First-principles data

Formula & Space group & Theory & Remark & Result \\
\hline
Mn2FeF6 & P-1 & r2SCAN+U & - & conventional cell volume 230.2 Å³; number of formula units Z 2; volume per atom 12.79 Å³ \\
W2CoIr3 & R-3m & DFT-HSE06 & not the ground state & conventional cell volume (hexagonal axes) 262.0 Å³; number of atoms in the cell 18; volume per atom 14.55 Å³ \\
La4Zn5P & P2/m & DFT-r2SCAN & - & conventional cell volume 1965 Å³; number of formula units Z 8 \\
HfZrGe2Sb2 & Imma & mBEEF & - & conventional cell volume (24 atoms) 488.8 Å³ \\
TaNb5N6 & P-62m & HSEsol & - & conventional cell volume (Z = 1) 123.5 Å³; volume per atom 10.29 Å³ \\
Rb2Sc2ZrS6 & C2/m & r2SCAN+rVV10 & - & conventional cell volume (22 atoms) 565.2 Å³ \\
MgPb4Se5 & Immm & PET-MAD-S 1.6 (machine-learned potential) & - & conventional cell volume 556.8 Å³; number of formula units Z 2; volume per atom 27.84 Å³ \\
Fe7Co24As & Pm-3m & DFT-r2SCAN & - & conventional cell volume 355.5 Å³; number of formula units Z 1 \\
Ag4Al3InSe8 & C2 & PET-OMat-S (machine-learned potential) & - & conventional cell volume 837.3 Å³; number of formula units Z 2; volume per atom 26.17 Å³ \\
CaBiFeO4 & P2_1/c & r2SCAN+U & - & conventional cell volume (28 atoms) 431.2 Å³ \\
Cs2SnP2 & Ibam & r2SCAN+rVV10 & - & conventional cell volume (20 atoms) 732.8 Å³ \\
cubic NdNiO3 & - & SevenNet-0 (machine-learned potential) & - & conventional cell volume 55.63 Å³; number of formula units Z 1 \\